| compound | symmetry | case | method | result |
|---|---|---|---|---|
| La3Al3Sn2 | Cmcm, orthorhombic | 119Sn Mössbauer effect | r2SCAN | δ(Sn) relative to CaSnO3 or SnO2 1.74 mm/s; QS(Sn) 0.85 mm/s; EFG tensor eigenvalue V_zz for Sn -9.73 ×10²¹ V/m²; η_Q(Sn) 0.60 |
| IrCdTlH6 | P312 | - | r2SCAN | E_hull 0.0 meV/atom; crystal binding energy relative to isolated atoms 2.76 eV/atom; mass per unit volume 7.28 g/cc; spin-orbit-corrected formation energy per atom -0.043 eV/atom |